Simulation summary

At the r2SCAN level, Zr2CoPdCu2In2 (space group #115) shows an energy above hull of 9 meV/atom, a cohesive energy of 4.50 eV/atom, a states at Fermi level of 0.32 per eV per atom, an unenhanced Sommerfeld coefficient of 6.08 mJ/(mol K²) and a density of 8.80 g/cm³.
According to r2SCAN, intermetallic Nb3W4Mo4 (space group #12) has an energy above hull of 34 meV/atom, a cohesive energy of 6.76 eV/atom, a states at Fermi level of 0.44 per eV per atom, an unenhanced Sommerfeld coefficient of 11.6 mJ/(mol K²), a density of 12.96 g/cm³ and a formation energy with spin-orbit coupling of -0.058 eV/atom.
According to PBEsol+DMFT, nickel germanide (NiGe) (space group #129) (-4.5% (110) biaxial strain) has an electronic heat capacity coefficient γ of 1.782 mJ/(mol K²).
According to r2SCAN, intermetallic Ag5InSn2 (space group #139) has an energy above hull of 99 meV/atom, a cohesive energy of 2.84 eV/atom, a states at Fermi level of 0.31 per eV per atom, an unenhanced Sommerfeld coefficient of 5.76 mJ/(mol K²), a density of 9.31 g/cm³ and a formation energy with spin-orbit coupling of 0.071 eV/atom.